First-principles data

crystal  symmetry  theory  result
rhombohedral WS2  -  GFN1-xTB (tight binding)  volume of the conventional unit cell (hexagonal axes, 9 atoms) 152.5 Å³
AlMg2LiNa4F12  P21  r²SCAN  volume of the unit cell (40 atoms) 431.2 Å³
SrLaSn4  P2/m  r²SCAN  unit cell volume 190.9 Å³; number of atoms in the cell 6
HCdOF  Pmn21  SevenNet-0 (machine-learned potential)  unit-cell volume 96.85 Å³; number of formula units Z 2